Computed values

r2SCAN+U+rVV10 shifted to the HSE06 gap predicts that K2TlMoCl8 (space group P2/m) has a calculated absorption onset relative to the band gap of 0.09 eV, an energy at which direct absorption first reaches 10 per micrometre of 2.52 eV, a 589 nm absorption coefficient due to k-conserving transitions of 1.1 per μm and a η_max of an ideal 0.5 μm thick solar cell (direct transitions only) of 14.5 %. r2SCAN+rVV10 shifted to the HSE06 gap predicts that Rb2K2ZnSb2 (space group R-3m) has a calculated absorption onset relative to the band gap of 0.65 eV, an energy at which direct absorption first reaches 10 per micrometre of 2.54 eV, a 589 nm absorption coefficient due to k-conserving transitions of 0.43 per μm and a η_max of an ideal 0.5 μm thick solar cell (direct transitions only) of 14.6 %. r2SCAN shifted to the HSE06 gap+SOC gives Rh3InSnS2 (space group R-3m) a calculated absorption onset relative to the band gap of 0.22 eV, an energy at which direct absorption first reaches 10 per micrometre of 0.80 eV, a 589 nm absorption coefficient due to k-conserving transitions of 70 per μm and a η_max of an ideal 0.5 μm thick solar cell (direct transitions only) of 5.3 %. r2SCAN+rVV10 shifted to the HSE06 gap gives Na2SbBr5 (space group C2) a calculated absorption onset relative to the band gap of 0.06 eV, an energy at which direct absorption first reaches 10 per micrometre of 2.06 eV and a η_max of an ideal 0.5 μm thick solar cell (direct transitions only) of 21.1 %.